Computed values

With MACE-MPA-0 (machine-learned potential), we obtain for Rb4CuPBr3 in P-6m2 a volume of the conventional unit cell of 381.5 Å³ and a number of atoms in the cell of 9. Calculations on Cs4Rb2OTe2 in C2/m with r²SCAN+D3(BJ)-ATM yield a volume of the conventional unit cell of 723.6 Å³, a number of atoms in the cell of 18 and a volume per atom of 40.20 Å³. Calculations on Cu2GaSbSe4 in I-42m with mBEEF yield a cell volume V (Z = 2) of 392.6 Å³. Calculations on orthorhombic YF3 in Pnma with PBE0 yield a cell volume (16 atoms) of 196.0 Å³.